{"compound": "BiVO3F", "space_group": "P21/c", "method": "r²SCAN+U", "magnetic Curie temperature [K]": 7.1, "MFA critical temperature Tc [K]": 18, "Curie-Weiss temperature θCW [K]": 18, "energy span of the magnon dispersion [meV]": 17, "magnon stiffness [meV Å²]": 15, "exchange stiffness [pJ/m]": 0.08}